Computed values

GGA-PBEsol run on K2MgZnF6 (Fm-3m) finished: mean high-frequency relative permittivity = 2.216, average linear thermal expansion coefficient at 300 K = 17.41 10⁻⁶/K, mode-averaged Grüneisen parameter at T = 300 K = 1.430, Cp at 300 K = 225.6 J/(mol K), standard entropy at 298.15 K = 271.4 J/(mol K), directionally averaged long-wavelength refractive index = 1.489
GGA-PBEsol run on Li2InGaTe4 (I-4) finished: mean high-frequency relative permittivity = 7.460, average linear thermal expansion coefficient at 300 K = 8.998 10⁻⁶/K, mode-averaged Grüneisen parameter at T = 300 K = 0.593, Cp at 300 K = 187.68 J/(mol K), standard entropy at 298.15 K = 319.68 J/(mol K), directionally averaged long-wavelength refractive index = 2.731
GGA-PBEsol run on Sr4Se3S (Pm-3m) finished: mean high-frequency relative permittivity = 5.277, average linear thermal expansion coefficient at 300 K = 14.47 10⁻⁶/K, mode-averaged Grüneisen parameter at T = 300 K = 1.486, Cp at 300 K = 196.72 J/(mol K), standard entropy at 298.15 K = 312.80 J/(mol K), directionally averaged long-wavelength refractive index = 2.297
GGA-PBEsol run on SrPb3F8 (Pm-3m) finished: mean high-frequency relative permittivity = 3.114, average linear thermal expansion coefficient at 300 K = 22.90 10⁻⁶/K, mode-averaged Grüneisen parameter at T = 300 K = 2.271, Cp at 300 K = 293.5 J/(mol K), standard entropy at 298.15 K = 410.9 J/(mol K), directionally averaged long-wavelength refractive index = 1.765
GGA-PBEsol run on YScP2O8 (I-4m2) finished: mean high-frequency relative permittivity = 3.605, average linear thermal expansion coefficient at 300 K = 5.307 10⁻⁶/K, linear thermal expansion coefficient perpendicular to the c axis at 300 K = 4.958 10⁻⁶/K, linear expansion coefficient α∥c at 300 K = 6.005 10⁻⁶/K, mode-averaged Grüneisen parameter at T = 300 K = 0.957, Cp at 300 K = 200.0 J/(mol K)
GGA-PBEsol run on rocksalt MgSe (Fm-3m) finished: mean high-frequency relative permittivity = 6.635, average linear thermal expansion coefficient at 300 K = 16.78 10⁻⁶/K, mode-averaged Grüneisen parameter at T = 300 K = 1.708, Cp at 300 K = 48.24 J/(mol K), standard entropy at 298.15 K = 66.22 J/(mol K), directionally averaged long-wavelength refractive index = 2.576 [measured: electronic permittivity = 5.95 (rock-salt), heat capacity = 47.98 J/(mol K) (rock salt, 298 K), standard entropy = 62.76 J/(mol K) (rock salt, 298 K), refractive index = 2.48 (halite type, at 589 nm)]
GGA-PBEsol run on Rb2O6IBr (R3m) finished: mean high-frequency relative permittivity = 3.389, average linear thermal expansion coefficient at 300 K = 48.58 10⁻⁶/K, mode-averaged Grüneisen parameter at T = 300 K = 1.668, Cp at 300 K = 221.0 J/(mol K), standard entropy at 298.15 K = 316.7 J/(mol K), directionally averaged long-wavelength refractive index = 1.841
GGA-PBE run on RbKMg2F6 (Fm-3m) finished: mean high-frequency relative permittivity = 2.127, average linear thermal expansion coefficient at 300 K = 20.42 10⁻⁶/K, mode-averaged Grüneisen parameter at T = 300 K = 1.506, Cp at 300 K = 226.5 J/(mol K), standard entropy at 298.15 K = 260.1 J/(mol K), directionally averaged long-wavelength refractive index = 1.458